a (0001)-oriented GeP3 surface [R-3m, rhombohedral] (terminated by Ge over 3 P) was studied in r2SCAN, where its tensile surface stress averaged over directions equals 1.1 N/m.
Within r2SCAN, BaRh2Ge2 [Fddd] is found to have a states at the Fermi level of 0.56 per eV per atom.
Within r2SCAN+U+rVV10, MnInBrCl2 [P21/m] is found to have a hole mass (along b) of 3.1 m_e, a hole mass (at 6° from c) of 4.3 m_e and a hole mass (at 6° from the normal to the bc plane) of 10 m_e.
Within r2SCAN, ZnPt2PdSc2 [Ibam, orthorhombic] is found to have a plasma frequency of 3.06 eV, a rms Fermi velocity of 3.62 ×10⁵ m/s, a resistivity times mean free path of 20.5 ×10⁻¹⁶ Ω m², a lowest plasma frequency of 2.39 eV, a highest plasma frequency of 3.53 eV and a resistivity times mean free path along best axis of 15.7 ×10⁻¹⁶ Ω m².
spinel Mn2CoO4 was studied in r2SCAN+U, where its bulk modulus equals 155 GPa.
Within r2SCAN, rutile SnO2 (temperature: 300) is found to have a lattice thermal conductivity in its best direction at 300 K by the Boltzmann equation in r2SCAN of 59.87 W/(m K), a mean lattice thermal conductivity with one isotope of each element at 300 K by the Boltzmann equation in r2SCAN of 48.76 W/(m K), a share of the heat-carrying phonons' scattering that is by four-phonon collisions at 300 K by the Boltzmann equation in r2SCAN of 4.0 %, a free path beyond which half of the heat is carried at 300 K by the Boltzmann equation in r2SCAN of 80.3 nm, a lattice thermal conductivity along a at 300 K by the Boltzmann equation in r2SCAN of 39.26 W/(m K) and a lattice thermal conductivity along b at 300 K by the Boltzmann equation in r2SCAN of 39.26 W/(m K). As measured, SnO2 (P42/mnm) has a thermal conductivity of 55 W/(m K) (rutile, in the basal plane).
NbAlO4 [Cmmm, orthorhombic] (-1.5% [100] uniaxial strain) was studied in SCAN, where its calculated smallest direct gap equals 1.904 eV.
Within r2SCAN + SOC, Ni2FeTi3 [Cmmm, orthorhombic] is found to have a magnetic anisotropy constant of 0.065 MJ/m³ and a magnetic anisotropy energy of 0.032 meV per magnetic atom.
Within r2SCAN, AgY4La [P4/mmm, tetragonal] is found to have a density of 5.43 g/cm³.
Mg3V5O16B4 [P1, triclinic] was studied in r2SCAN+U, where its volume equals 10 Å³/atom.
RuSc2Si2 [C2/m, monoclinic] was studied in r2SCAN, where its mean energy of a set of vacancies equals 2.37 eV.
Na on a lattice site (Na_C) in cubic diamond (C) was studied in HSE06, where its transition level above valence band (+1/0) equals 1.74 eV, its transition level below conduction band (+1/0) equals 3.56 eV, its transition level above valence band (-1/-2) equals 4.14 eV, its transition level below conduction band (-1/-2) equals 1.16 eV, its transition level above valence band (-2/-3) equals 4.84 eV and its transition level below conduction band (-2/-3) equals 0.46 eV.